First-principles data

According to DFT (r2SCAN), V5Si2P (I4/mcm) has an absorption cross section per unit volume of a small sphere in water from 400 to 700 nm of 15 μm²/μm³ and an absorption cross section per unit volume of a small sphere in water from 700 to 1350 nm of 5.6 μm²/μm³.

According to DFT (r2SCAN), Mo2AlC MAX phase (P63/mmc) has an average partial charge on molybdenum by Bader partitioning of 0.38 e, an average partial charge on aluminum by Bader partitioning of 0.68 e and an average partial charge on carbon by Bader partitioning of -1.43 e.

At the r2SCAN+U level, Fe1 Hf1 Li4 O6 (#5) shows a total magnetic moment per atom of 0.0 μB per atom.

At the hybrid DFT (HSE06) level, Mg1 Pd1 Te1 (#216) shows a calculated SOC-corrected band gap of 0.00 eV.

At the r2SCAN+U level, Ca3 Co1 O6 Sc1 (#167) shows a bulk modulus of 142 GPa.

According to r2SCAN-L, sulfur at the phosphorus position (next to 1 B) in Al1 B1 In1 P3 (#156) (sublattice concentration 1/27) (remark: doubtful: it includes the strain energy of another functional's geometry) has an energy of substitution of 0.2 eV.

At the DFT (r2SCAN) level, ZrW2B4 (Immm) shows a Zr 4d orbital occupancy per atom of 3.1, an EF-referenced center of mass of the occupied Zr 4d partial DOS of -4.43 eV, a W 5d orbital occupancy per atom of 4.9, an EF-referenced center of mass of the occupied W 5d partial DOS of -4.15 eV, a B 2p orbital occupancy per atom of 2.5 and an EF-referenced center of mass of the occupied B 2p partial DOS of -5.60 eV.

According to r2SCAN, from the optical spectrum, rutile CrO2 (P42/mnm) has an ωp,intra of 2.09 eV. When CrO2 (rutile, P42/mnm) is measured, the plasma energy is 2 eV (film, approximate, decoupled (unscreened) plasma energy, optical reflectivity).

According to hybrid DFT (HSE06), the (100) surface plane of C2 Mo1 W1 (#44) (5.8 Å thick layer) has a calculated band gap of 0.0 eV. As measured, bulk C2 Mo1 W1 (hexagonal, P-6m2) has a band gap of 0 eV (a metal, no gap).

According to r2SCAN+U, F4 Ni1 Sr1 (#140) has an energy above the convex hull of 107 meV/atom and a ρ_calc of 4.37 g/cm3.

At the hybrid DFT (HSE06) level, SnNS (P21/c) shows a calculated band gap of 1.9 eV.

According to r2SCAN+rVV10, Ba1 O8 Os2 (#12) has an energy above the convex hull of 56 meV/atom, a cohesive energy per atom of 5.32 eV atom⁻¹, a ρ_calc of 6.30 g/cm3 and a formation energy with SOC of -1.482 eV atom⁻¹.

According to DFT (r2SCAN), Al1 Ga4 (#123) has an absorption cross section per unit volume of a small sphere in water from 400 to 700 nm of 7.2 μm²/μm³ and an absorption cross section per unit volume of a small sphere in water from 700 to 1350 nm of 1.4 μm²/μm³.

According to r2SCAN+U, O5 P1 Sn1 V1 (#2) has a first-neighbor distance r(P–O) of 1.53 Å, a first-neighbor distance r(V–O) of 1.96 Å and a first-neighbor distance r(Sn–O) of 2.13 Å.

At the DFT (r2SCAN) level, Al1 Hf12 In3 (#123) shows a resistivity × MFP, worst axis of 19.3 ×10⁻¹⁶ Ω m².

According to DFT (r2SCAN), γ-BaAlF5 (#4) has an elastic constant C44 of 30.2 GPa, an elastic constant C55 of 24.9 GPa, an elastic constant C66 of 21.6 GPa, an elastic constant C15 of 0.1 GPa, an elastic constant C25 of -0.3 GPa and an elastic constant C35 of 1.8 GPa.

According to DFT (r2SCAN), Nb4C2PS (P-6m2) has an imaginary part of the dielectric constant due to interband transitions at 3 eV of 12 and an imaginary part of the dielectric constant due to interband transitions at 5 eV of 12.

At the DFT-PBEsol level, Ag1 Au1 Se1 Si1 Sr1 Te3 (#1) shows a transverse sound velocity vt of the polycrystalline aggregate of 1.128 km/s and a Debye temperature (elastic) of 123.8 K.

At the DFT (r2SCAN) level, arsenopyrite-type FeAsTe shows a square root of the per-axis mean-square displacement (MSD) of Fe at 0 K of 0.036 Å, a square root of the per-axis mean-square displacement (MSD) of As at 0 K of 0.036 Å and a square root of the per-axis mean-square displacement (MSD) of Te at 0 K of 0.031 Å.

According to DFT (r2SCAN), Fe5 Mg1 (#216) has an iron 3d density of states at the Fermi energy per eV per iron atom of 1.34.

According to PBE0, C5 Si3 Ti2 (#44) has a calculated widest DOS gap near the Fermi level EF of 2.305 eV and a calculated E_LUMO − E_HOMO of 2.305 eV.

At the r2SCAN+rVV10 shifted to the HSE06 gap level, Cs2CuAuCl6 (I4/mmm) shows an E_onset (direct absorption, α = 10/μm) of 0.91 eV and an ideal solar cell efficiency η (thickness L = 0.5 μm, direct absorption) of 26.3 %.

At the r2SCAN+rVV10 with HSE06 band edges level, Re (0001)/ferroelectric orthorhombic ZrO2 (110) (remark: this method failed a lab check: a barrier's change between two metals on one substrate) shows an electron Schottky barrier of 1.79 eV and a hole Schottky barrier of 3.71 eV.

At the DFT (r2SCAN) level, Pm4N2S3 (C2/m) shows an electron density-of-states effective mass of 2.0 m_e, an effective density of states at the conduction band edge at 300 K of 7.2e+19 per cm³, a spacing of the two lowest CBs of 1.07 eV, a hole eff. mass of 0.87 m_e, a hole DOS effective mass of 1.2 m_e and a VB effective density of states at 300 K of 3.4e+19 per cm³.

According to DFT (LDA), La3Te4 (I-43d) has a calculated band gap of 0.0 eV.

At the DFT (r2SCAN) level, Zr3Ir2Cu (Cmmm) shows a 450 nm reflectance of 33 %, a 550 nm reflectance of 46 %, a 633 nm reflectance of 59 % and a 650 nm reflectance of 60 %.

According to r2SCAN+U+rVV10 shifted to the HSE06 gap, Cl8 Mn2 Pb1 Sr1 (#119) has an E_onset (direct absorption, α = 1/μm) of 4.78 eV, a calculated excess of the optical onset over the energy gap of 0.04 eV, an E_onset (direct absorption, α = 10/μm) of 5.07 eV, an absorption coefficient at 589 nm from direct transitions of 0.00 per μm and an ideal solar cell efficiency η (thickness L = 0.5 μm, direct absorption) of 0.0 %.

According to r2SCAN with HSE06 band edges, a calcium-on-zirconium antisite defect in Ca1 O8 Te1 Zr2 (#65) (growth conditions most conducive to defect formation) has a formation energy (EF = Eg/2) of 1.92 eV.

At the DFT (r2SCAN) level, IZO glass (Zn:In = 54:46) (remark: a learned potential made the glass) shows a low-frequency dielectric constant of 14.1.

At the DFT (r2SCAN) level, CuZn/β-Ga2O3 (010) shows an interfacial energy of 1.59 J m⁻².

According to hybrid DFT (HSE06), the (001) surface of BaTa2O6 (Pmma) (ending in 2 O over Ta2O2, from the bulk band edges) has a surface IP of 7.4 eV.

According to DFT (r2SCAN), Nb1 Ru1 Ta1 V1 (#99) has an imaginary part of the dielectric constant due to interband transitions at 0.5 eV of 69, an imaginary part of the dielectric constant due to interband transitions at 0.75 eV of 62, an imaginary part of the dielectric constant due to interband transitions at 1 eV of 51, an imaginary part of the dielectric constant due to interband transitions at 1.25 eV of 42, an imaginary part of the dielectric constant due to interband transitions at 1.5 eV of 32 and an imaginary part of the dielectric constant due to interband transitions at 2 eV of 24.